* tetragonal Au₃Pd₁₂Mn in P4/mmm: r²SCAN conventional cell volume (16 atoms) 246.1 Å³
* monoclinic AlGa₂N₂P in C2: SevenNet-l3i5 (machine-learned potential) conventional cell volume 167.9 Å³, number of formula units Z 2
* tetragonal HfZrGeSnO₈ in I-4: SevenNet-0 (machine-learned potential) conventional cell volume 270.2 Å³, number of atoms in the cell 24
* K2NiF4-type Ca2GeO4 in I4/mmm: HSE conventional cell volume 162.8 Å³, number of formula units Z 2
* TiTaPt2Al4 in Pmm2: r²SCAN conventional cell volume 125.3 Å³, number of atoms in the cell 8, volume per atom 15.66 Å³
* monoclinic FeTe₂O₅Br in P2₁/c: r2SCAN0 conventional cell volume (Z = 8) 1214 Å³
* orthorhombic AuKRbP in Ama2: PET-OMat-S (machine-learned potential) conventional cell volume (Z = 4) 501.5 Å³
* tetragonal BiCoV₁₀Sb₄ in I422: GGA-PBE conventional cell volume (Z = 2) 516.5 Å³
* trigonal TcOsLaO₆ in P312: r2SCAN+rVV10 conventional cell volume (9 atoms) 122.0 Å³, volume per atom 13.56 Å³
* orthorhombic SbVO₄ in Cmc2₁: r²SCAN conventional cell volume (24 atoms) 307.3 Å³
* Mg3Sb2 in P-3m1: GGA-PBEsol conventional cell volume (Z = 1) 129.1 Å³, volume per atom 25.81 Å³
* ZrWO5 in P-1: r2SCANh conventional cell volume 170.8 Å³, number of atoms in the cell 14